We ran SevenNet-l3i5 (machine-learned potential) on orthorhombic La2Pt4ZnAg3 in C222 (biaxially strained by +2% in the (100) plane) and found that its lowest optical phonon at the zone centre (negative if imaginary) is 29.76 cm⁻¹.
We ran DFT (r2SCAN) on S on O's site next to interstitial F in alpha-quartz SiO2 in P3221 (remark: F_i can rearrange into a lower defect) and found that its binding energy (positive if they attract) (S_O(+1) + F_i(0) → S_O–F_i(+1)) is 2.59 eV, its binding energy (positive if they attract) (S_O(0) + F_i(0) → S_O–F_i(0)) is 2.02 eV and its binding energy (positive if they attract) (S_O(0) + F_i(-1) → S_O–F_i(-1)) is 0.45 eV.
We ran r2SCAN+U on orthorhombic RbNaCu2F6 in Pmmm and found that its quadrupole coupling size (Na) is 1.85 MHz, its highest NQR line (Na) is 0.991 MHz, its field gradient Vzz (Cu) is -27.9 ×10²¹ V/m², its field gradient's asymmetry (Cu) is 0.57, its quadrupole coupling size (Cu) is 148 MHz and its highest NQR line (Cu) is 78.1 MHz.
When orthorhombic SrGe2B2O8 in Pnma (at 300 kelvin) is calculated with DFT (r2SCAN), the frequency below which heat is carried (50%) is 54 cm-1 and the frequency below which heat is carried (90%) is 197 cm-1.
We ran DFT (PBEsol) on a neutral Ru-site vacancy (VRu) in cubic Nb3Ru in Pm-3n (32-atom cell, Ru-rich growth conditions) and found that its formation energy is 4.34 eV.
We ran hybrid DFT (HSE06) on monoclinic Sr2PtSn in P21/m and found that its calculated band gap is 0.00 eV.
When orthorhombic AgBi2CuSe4 in Pmn21 is calculated with r2SCAN shifted to the HSE06 gap + SOC, the calculated onset above band gap is 0.21 eV, the onset of direct absorption at 10 per μm is 1.12 eV, the direct absorption at 589 nm is 30 per μm and the efficiency of an ideal solar cell 0.5 μm thick by direct absorption is 21.7 %.
We ran DFT (r2SCAN) on monoclinic Sr3Mg4In2 in C2/m and found that its wavelength (dip in reflectance) is 480 nm and its reflectance (dip in reflectance) is 46 %.